| Crystal | Space group | Method | Bulk modulus K [GPa] |
|---|---|---|---|
| rhombohedral MgCrBr$_6$ | R-3 | r2SCAN meta-GGA | 31 |
| trigonal Na$_2$BeGeSb$_2$ | P3m1 | GGA-PBEsol | 33 |
| hexagonal LaCu$_3$Au$_2$ | P6/mmm | r2SCAN meta-GGA | 116 |
| hexagonal RuOs$_3$ | P6$_3$/mmc | r2SCAN meta-GGA | 408 |